Ca₃Cu₂Ga₄ [C2/m, no. 12] | r2SCAN meta-GGA | cell volume V (18 atoms) 367.4 Å³
CaBiO2Br [P21/m] | GGA-PBEsol | unit cell volume 193.3 Å³ | number of atoms in the cell 10
CuSbTeSe [Pnma, no. 62] | HSE06+D3 | unit cell volume (Z = 4) 393.3 Å³
Cu₂CoI₄ [Fmm2, no. 42] | r2SCAN meta-GGA | unit-cell volume (28 atoms) 863.1 Å³ | volume per atom 30.83 Å³